Simulation summary

Within HSE, hexagonal CaPt2Zn3 in P6/mmm is found to have a conventional cell volume of 106.4 Å³ and a number of formula units Z of 1.
trigonal Pb2Hg4STe5 in P3m1 was studied in r²SCAN, where its conventional cell volume (12 atoms) equals 444.2 Å³ and its volume per atom equals 37.01 Å³.
monoclinic Pb2SiO6 in C2/c was studied in r²SCAN, where its conventional cell volume (Z = 4) equals 472.7 Å³.
orthorhombic InSbTe3 in Amm2 was studied in SevenNet-l3i5 (machine-learned potential), where its conventional cell volume (Z = 4) equals 726.4 Å³ and its volume per atom equals 36.32 Å³.
Within r²SCAN, MnPt2Be in P4/mmm is found to have a conventional cell volume (4 atoms) of 51.96 Å³.
Within PBE+U, Na4Eu2SnAs4 in Cc is found to have a conventional cell volume of 1257 Å³ and a number of formula units Z of 4.
Within MACE-MPA-0 (machine-learned potential), Ga3LuO6 in Cm is found to have a conventional cell volume (Z = 2) of 240.8 Å³.
rhombohedral K6OBr4 in R-3c was studied in PET-MAD-S 1.6 (machine-learned potential), where its conventional cell volume (hexagonal axes, 66 atoms) equals 2158 Å³.
Within r²SCAN, Sc6Ni2As in Immm is found to have a conventional cell volume (Z = 4) of 706.0 Å³ and a volume per atom of 19.61 Å³.
alpha-KHF2 in I4/mcm was studied in GGA-PBE, where its conventional cell volume equals 229.1 Å³ and its number of formula units Z equals 4.
Ag in Im-3m was studied in revPBE, where its conventional cell volume equals 37.73 Å³ and its number of atoms in the cell equals 2.
Within GGA-PBE, CsCl-type ruthenium monosilicide is found to have a conventional cell volume of 25.34 Å³ and a number of atoms in the cell of 2.
cubic Ni9Zn7Sb8 in Fm-3m was studied in GGA-PBE, where its conventional cell volume equals 1613 Å³ and its number of atoms in the cell equals 96.
Within r2SCAN+U, Na2MgMn2O6 in R-3 is found to have a conventional cell volume (hexagonal axes, Z = 3) of 359.7 Å³.
Within SevenNet-l3i5 (machine-learned potential), cubic titanium (Ti) in Fm-3m is found to have a conventional cell volume of 69.32 Å³ and a number of atoms in the cell of 4.
trigonal WMoS2Se2 in P3m1 was studied in GFN1-xTB (tight binding), where its conventional cell volume equals 109.9 Å³, its number of formula units Z equals 1 and its volume per atom equals 18.31 Å³.
Within r²SCAN, tetragonal V5MnOs4 in P4/mmm is found to have a conventional cell volume of 131.7 Å³, a number of atoms in the cell of 10 and a volume per atom of 13.17 Å³.
monoclinic Ag(VO)2(PO4)2 in P2_1/c was studied in r2SCAN+U, where its conventional cell volume (Z = 4) equals 721.8 Å³.
Within GGA-PBE, tetragonal CdZn2SeTe2 in I-4m2 is found to have a conventional cell volume of 364.2 Å³ and a number of formula units Z of 2.
Within GGA-PBEsol, tetragonal CuAuSn in I4/mmm is found to have a conventional cell volume (12 atoms) of 212.8 Å³ and a volume per atom of 17.73 Å³.
Within r²SCAN, orthorhombic CaCl2 in Pnnm is found to have a conventional cell volume of 168.4 Å³ and a number of formula units Z of 2.
Within r2SCAN+U, double perovskite Ca2FeWO6 in P21/c is found to have a conventional cell volume of 236.0 Å³ and a number of atoms in the cell of 20.
trigonal LiCaZnSiC6 in P-3m1 was studied in r²SCAN, where its conventional cell volume equals 248.6 Å³ and its number of formula units Z equals 2.
tetragonal strontium magnesium fluoride (SrMgF4) in P4/mmm was studied in SevenNet-l3i5 (machine-learned potential), where its conventional cell volume equals 81.28 Å³ and its number of formula units Z equals 1.
hexagonal CrRh2 in P6_3/mmc was studied in r²SCAN, where its conventional cell volume equals 78.09 Å³ and its number of formula units Z equals 2.
BiGaAl2Sb4 in P-4m2 was studied in RPBE, where its conventional cell volume equals 275.5 Å³, its number of atoms in the cell equals 8 and its volume per atom equals 34.43 Å³.
Within r2SCAN+rVV10, Ba2Si5N8 in Pmn21 is found to have a conventional cell volume of 375.9 Å³, a number of formula units Z of 2 and a volume per atom of 12.53 Å³.
Within GGA-PBEsol, orthorhombic MgZnS2 in Pna2_1 is found to have a conventional cell volume of 333.9 Å³ and a number of formula units Z of 4.
trigonal WCo2Cu in P3m1 was studied in EAM (force field), where its conventional cell volume (4 atoms) equals 52.75 Å³.
Within r²SCAN, hexagonal Zr2MoC3 in P6_3/mmc is found to have a conventional cell volume (Z = 2) of 143.4 Å³ and a volume per atom of 11.95 Å³.
rhombohedral Pb4Se3Te in R3m was studied in BEEF-vdW, where its conventional cell volume (hexagonal axes) equals 1014 Å³, its number of atoms in the cell equals 24 and its volume per atom equals 42.27 Å³.
Within r²SCAN, orthorhombic TaNb2C3 in Immm is found to have a conventional cell volume (12 atoms) of 134.5 Å³.